La5Ni (Cm) was studied in DFT-r2SCAN, where its distance to the convex hull equals 59 meV atom⁻¹, its crystal binding energy relative to isolated atoms equals 4.10 eV atom⁻¹, its N(E_F) equals 1.00 per eV per atom, its γ_band equals 14.10 mJ/(mol K²) and its mass density equals 6.22 g cm⁻³. Within DFT-r2SCAN, Ca2PtCu3Al4 (P-4m2) is found to have a distance to the convex hull of 87 meV atom⁻¹, a crystal binding energy relative to isolated atoms of 4.06 eV atom⁻¹, a N(E_F) of 0.44 per eV per atom, a γ_band of 10.4 mJ/(mol K²), a mass density of 5.30 g cm⁻³ and a formation energy with SOC of -0.468 eV atom⁻¹.